Computed values

1. AuCu3-type uranium trialuminide: r2SCAN+D4 (remark: in its own antiferromagnetic order) net magnetization 0.0 μ_B/atom
2. AuBa in Pnma: r2SCAN Ba 5d contribution to N(EF) in states per eV per Ba atom 0.85, Au 5d contribution to N(EF) in states per eV per Au atom 0.032